{"formula": "CoFe", "sg": "C2/m", "xc": "SevenNet-0 (machine-learned potential)", "conventional cell volume (16 atoms) [Å³]": 180.4, "volume per atom [Å³]": 11.28}
{"formula": "sellaite (MgF2)", "xc": "PBE", "conventional cell volume [Å³]": 68.46, "number of formula units Z": 2}
{"formula": "Co2 Ge1 Hf3 Si2", "sg": "No. 36", "xc": "HSE06", "conventional cell volume [Å³]": 487.9, "number of formula units Z": 4}
{"formula": "F2 Pb1", "sg": "No. 225", "xc": "r2SCAN+rVV10", "conventional cell volume [Å³]": 204.6, "number of formula units Z": 4}
{"formula": "Ge5 Mn3 Zn2", "sg": "No. 39", "xc": "r2SCAN", "conventional cell volume [Å³]": 1281, "number of atoms in the cell": 80}
{"formula": "Fr2KScI6", "sg": "Fm-3m", "xc": "SCAN+rVV10", "conventional cell volume (40 atoms) [Å³]": 1863}
{"formula": "Pt1 Se6 Sn1 Zr1", "sg": "No. 8", "xc": "HSE06+D3(BJ)", "conventional cell volume (Z = 2) [Å³]": 405.8, "volume per atom [Å³]": 22.55}
{"formula": "O8 Pb2 Zr3", "sg": "No. 12", "xc": "PBEsol", "conventional cell volume [Å³]": 406.4, "number of formula units Z": 2}
{"formula": "Cl6 Cs2 K1 U1", "sg": "No. 225", "xc": "r2SCAN+U", "conventional cell volume [Å³]": 1495, "number of formula units Z": 4}
{"formula": "Co4 Hf1 Si4 Zr1", "sg": "No. 12", "xc": "PBE", "conventional cell volume [Å³]": 268.8, "number of atoms in the cell": 20, "volume per atom [Å³]": 13.44}
{"formula": "Hf3 O8 Pb1", "sg": "No. 215", "xc": "r2SCAN", "conventional cell volume [Å³]": 136.2, "number of atoms in the cell": 12}
{"formula": "Fe4 O5", "sg": "No. 63", "xc": "PBEsol", "conventional cell volume (Z = 4) [Å³]": 334.2}
{"formula": "B1 LiBr", "xc": "PBE", "conventional cell volume (Z = 4) [Å³]": 167.3}
{"formula": "In2 Ni9 Sb1", "sg": "No. 164", "xc": "HSE06", "remark": "doubtful: the cell isn't fully relaxed", "conventional cell volume [Å³]": 154.8, "number of atoms in the cell": 12, "volume per atom [Å³]": 12.90}
{"formula": "Al2 As8 Bi1 In8 Sb1", "sg": "No. 6", "xc": "PET-MAD-S 1.6+D3(BJ) (machine-learned potential)", "conventional cell volume (20 atoms) [Å³]": 568.7, "volume per atom [Å³]": 28.44}
{"formula": "CdHfO3", "sg": "I4/mcm", "xc": "r2SCANh", "conventional cell volume (Z = 4) [Å³]": 253.6}
{"formula": "Ag5 Cu1 Sn2", "sg": "No. 11", "xc": "PET-OMat-S (machine-learned potential)", "conventional cell volume (16 atoms) [Å³]": 298.9, "volume per atom [Å³]": 18.68}
{"formula": "BaCaCdAsBi", "sg": "Cmc21", "xc": "r2SCAN", "conventional cell volume (20 atoms) [Å³]": 636.3}
{"formula": "La4WAs2Te", "sg": "P2/m", "xc": "r2SCAN+SOC", "conventional cell volume (Z = 1) [Å³]": 244.5}
{"formula": "body-centered tetragonal In", "xc": "PBE", "conventional cell volume (2 atoms) [Å³]": 55.03}
{"formula": "Pb3 Si13", "sg": "No. 160", "xc": "PBEsol", "conventional cell volume (hexagonal axes) [Å³]": 1107, "number of atoms in the cell": 48}
{"formula": "Au4 La3 Ni2", "sg": "No. 12", "xc": "r2SCAN", "conventional cell volume [Å³]": 411.7, "number of formula units Z": 2}
{"formula": "Cu4 Sr3", "sg": "No. 63", "xc": "r2SCAN", "conventional cell volume [Å³]": 677.9, "number of atoms in the cell": 28}
{"formula": "Ag3 F6 In1", "sg": "No. 146", "xc": "r2SCAN+rVV10", "conventional cell volume (hexagonal axes, Z = 3) [Å³]": 428.1}
{"formula": "F1 K2 O2 Rh1", "sg": "No. 164", "xc": "PET-OMat-S (machine-learned potential)", "conventional cell volume [Å³]": 86.58, "number of formula units Z": 1, "volume per atom [Å³]": 14.43}
{"formula": "Bi1 O4 Tl1", "sg": "No. 13", "xc": "r2SCAN", "conventional cell volume [Å³]": 166.8, "number of formula units Z": 2, "volume per atom [Å³]": 13.90}
{"formula": "As6 Ga4 In3 Sb1", "sg": "No. 8", "xc": "r2SCAN", "conventional cell volume [Å³]": 725.9, "number of formula units Z": 2, "volume per atom [Å³]": 25.93}
{"formula": "CCl4", "sg": "C2/c", "xc": "PET-OMat-S+D3(BJ) (machine-learned potential)", "conventional cell volume (20 atoms) [Å³]": 511.5, "volume per atom [Å³]": 25.58}
{"formula": "PbTa5Ge6", "sg": "Cmmm", "xc": "r2SCAN", "conventional cell volume [Å³]": 455.8, "number of atoms in the cell": 24}
{"formula": "Sr2ZrSnO6", "sg": "P4/mbm", "xc": "r2SCAN", "conventional cell volume [Å³]": 272.8, "number of formula units Z": 2}
{"formula": "Cd1 Pb6 Zn1 Zr10", "sg": "No. 162", "xc": "r2SCAN", "conventional cell volume [Å³]": 403.5, "number of formula units Z": 1, "volume per atom [Å³]": 22.42}
{"formula": "C14H12N2O4", "sg": "P-1", "xc": "PET-OMAD-S+D3(BJ) (machine-learned potential)", "conventional cell volume [Å³]": 286.5, "number of atoms in the cell": 32}